{"compound": "Mg2HgSeTe2", "space_group": "P3m1", "method": "SevenNet-0 (machine-learned potential)", "unit cell volume (Z = 1) [Å³]": 196.4}
{"compound": "Ag3Cd", "space_group": "Pm-3m", "method": "hybrid DFT (HSE06)", "unit cell volume [Å³]": 73.63, "number of atoms in the cell": 4}
{"compound": "SrCuScTe3", "space_group": "Cmcm", "method": "r2SCAN+rVV10", "cell volume V (Z = 4) [Å³]": 660.0}
{"compound": "Ag5Au2", "space_group": "I4/mmm", "method": "hybrid DFT (HSE06)", "unit cell volume (Z = 2) [Å³]": 247.6}
{"compound": "Al4NPSb2", "space_group": "R3m", "method": "DFT (r2SCAN)", "cell volume (hexagonal axes) [Å³]": 527.6, "number of atoms in the cell": 24}
{"compound": "Al4Si4AsP3", "space_group": "Cm", "method": "DFT (PBEsol)", "volume of the unit cell [Å³]": 499.1, "number of formula units Z": 2, "volume per atom [Å³]": 20.80}
{"compound": "Ba2YTaO6", "space_group": "Fm-3m", "method": "r2SCANh", "volume of the unit cell (Z = 4) [Å³]": 601.6}
{"compound": "Ni2CuAl", "space_group": "Fm-3m", "method": "EAM (force field)", "unit cell volume [Å³]": 203.1, "number of formula units Z": 4}
{"compound": "ordered Cs0.5K0.5TaSe3", "space_group": "Cm", "method": "r2SCAN+rVV10", "conventional cell volume [Å³]": 577.4, "number of atoms in the cell": 20}
{"compound": "NiCu8", "space_group": "I4/mmm", "method": "DFT (PBEsol)", "unit cell volume (18 atoms) [Å³]": 201.2}
{"compound": "Bi3InSeTe5", "space_group": "Cm", "method": "DFT (PBEsol)", "volume of the unit cell (20 atoms) [Å³]": 651.2}
{"compound": "Sc2V2PtCu", "space_group": "P4/mmm", "method": "DFT (PBEsol)", "conventional cell volume [Å³]": 95.74, "number of formula units Z": 1, "volume per atom [Å³]": 15.96}